DFT results

Q: What does PBEsol give for CsKNa2Te2 (space group P4mm, tetragonal) (-1.2% biaxial strain in the (110) plane)?
A: The lowest optical phonon at the zone centre (negative if imaginary) is 49.77 cm⁻¹.

Q: What does HSE06 give for Hf5Mo (space group Cmmm, orthorhombic) (on the lattice of Ta5Mo)?
A: The lowest optical phonon at the zone centre (negative if imaginary) is -27.70 cm⁻¹.

Q: What does PBEsol give for NiMoF6 (space group R-3, rhombohedral)?
A: The lowest optical phonon at the zone centre (negative if imaginary) is 119.1 cm⁻¹.

Task: estimate the r2SCAN result for PtPdIn (space group C2/m, monoclinic) (+1.8% shear strain between [010] and [001]).
Answer: lowest optical phonon at the zone centre (negative if imaginary) 69.05 cm⁻¹

Q: What does HSE06+D3 give for 3R-WS2?
A: The lowest optical phonon at the zone centre (negative if imaginary) is 309.8 cm⁻¹.

Task: estimate the r2SCAN result for PbSWO6 (space group P3, trigonal).
Answer: lowest optical phonon at the zone centre (negative if imaginary) 32.03 cm⁻¹

Q: What does HISS give for ScMnAsO (space group P4/nmm, tetragonal) (+1% biaxial strain in the (001) plane)?
A: The lowest optical phonon at the zone centre (negative if imaginary) is -34.33 cm⁻¹.

Q: What does PBEsol give for Cs4Au2BiSb (space group Amm2, orthorhombic)?
A: The lowest optical phonon at the zone centre (negative if imaginary) is 23.36 cm⁻¹.

Task: estimate the PBEsol result for TaSi (space group I41md, tetragonal).
Answer: lowest optical phonon at the zone centre (negative if imaginary) 104.7 cm⁻¹

Task: estimate the rVV10 result for WMo3Se4Te4 (space group P3m1, trigonal) (+1.12% shear strain between [1-100] and [11-20]).
Answer: lowest optical phonon at the zone centre (negative if imaginary) 14.92 cm⁻¹

Q: What does PBEsol give for Sc3Si (space group P63/mmc, hexagonal)?
A: The lowest optical phonon at the zone centre (negative if imaginary) is 81.59 cm⁻¹.

Task: estimate the r2SCAN result for TaTe4 (space group P4/mcc, tetragonal) (+3.38% shear strain between [110] and [001]).
Answer: lowest optical phonon at the zone centre (negative if imaginary) 47.90 cm⁻¹

Task: estimate the HSE06 result for NaMgSbO4 (space group I-4) (at 20 GPa).
Answer: lowest optical phonon at the zone centre (negative if imaginary) 181.2 cm⁻¹

Q: What does PBEsol give for Cr3Ir (space group Pm-3n, cubic)?
A: The lowest optical phonon at the zone centre (negative if imaginary) is 99.68 cm⁻¹.

Q: What does PET-OMAD-S (machine-learned potential) give for CsNaAuBi (space group Ama2, orthorhombic)?
A: The lowest optical phonon at the zone centre (negative if imaginary) is 39.36 cm⁻¹.

Q: What does PET-OMAD-S (machine-learned potential) give for TiVW2N2 (space group Imm2, orthorhombic)?
A: The lowest optical phonon at the zone centre (negative if imaginary) is 128.3 cm⁻¹.